Crystal  Functional  Result
Fm-3m ThN(111) on Fm-3m HoTe(100)  r2SCAN+rVV10  work of separation 2.24 J/m²; shortest distance across 2.14 Å; contact potential 1.60 eV
ZrMo2(111) grown on MgB2(10-11), coincidence cell 4  r2SCAN+rVV10  work of separation 3.84 J/m²; shortest distance across 2.12 Å; contact potential 1.19 eV
cubic ZrO2(110) grown on Gd3NbO7(100)  r2SCAN+rVV10  work of separation 2.07 J/m²; shortest distance across 1.96 Å; interface dipole 1.17 eV
CaAg(111) grown on CrO2(110)  r2SCAN+rVV10  work of separation 3.52 J/m²; shortest distance across 2.14 Å; contact potential -2.90 eV